DFT results

| formula | symmetry | case | method | result |
|---|---|---|---|---|
| Ir₂InSn | P4/mmm | - | BEEF-vdW | energy of formation -0.02 eV per atom |
| V₆FeIn | Pm-3 | - | r²SCAN | mean Bader basin volume (V) 12.4 Å³; mean Bader basin volume (Fe) 16.6 Å³; mean Bader basin volume (In) 20.0 Å³ |
| Mn₃TeO₆(01-12) surface | R-3 | - | r²SCAN | surface energy 0.82 J/m² |
| C₁₃H₁₂N₂O₂ | P-1 | pressure: 3 GPa | PET-OMat-S+D3(BJ) (machine-learned potential) | lowest optical phonon at the zone centre (negative if imaginary) 56.31 cm⁻¹ |
| ordered Bi₂Te₂.₅S₀.₅ | Cm | - | r²SCAN+rVV10 | nearest neighbours (Bi–S) 2.72 Å; nearest neighbours (Bi–Te) 3.04 Å |
| Y₄Ga₂O | I4/mmm | - | r²SCAN | shear modulus 52 GPa; Young's modulus 127 GPa |
| LaYC | Pmmn | - | r²SCAN+rVV10 | reflectance (450 nm) 42 %; reflectance (550 nm) 41 %; reflectance (633 nm) 40 %; reflectance (650 nm) 40 % |
| Sc2SeSF2 | P4mm | 1 + 1 superlattice | RPA@r²SCAN | energy of formation -2.88 eV per atom |
| WTeSe | C2/m | - | r²SCAN+rVV10 | mean on site force constant (W) 315 N/m; mean on site force constant (Te) 132 N/m; mean on site force constant (Se) 187 N/m |
| NaZrBr₄ | P2/m | - | r²SCAN+rVV10 | electron mass (at 3° from c) 1.7 m_e; electron mass (along b) 2.7 m_e; electron mass (at 3° from the normal to the bc plane) 16 m_e |
| Co₂NiAl | P4/mmm | -3% [110] uniaxial strain, lateral dimensions fixed | HSE | net moment 0.84 μB per atom |
| InAs(110) [F-43m]/InP(110) [F-43m] interface | - | - | r²SCAN+rVV10 with dielectric-dependent hybrid r²SCAN band edges | valence offset (film less substrate) 0.48 eV |